DFT results

RbLiGaI3 (space group P21/m); r2SCAN+rVV10; unit cell volume: 469.1 Å³; number of formula units Z: 2
Ho3DyMn4P4 (space group Pmmn); GGA-PBE; unit cell volume: 413.5 Å³; number of atoms in the cell: 24
TaNbN2 (space group Pc); PET-OMAD-S (machine-learned potential); volume of the conventional unit cell: 85.33 Å³; number of atoms in the cell: 8
IrCo4NiGa2 (space group R-3m); GGA-PBEsol; volume of the conventional unit cell (hexagonal axes): 279.7 Å³; number of atoms in the cell: 24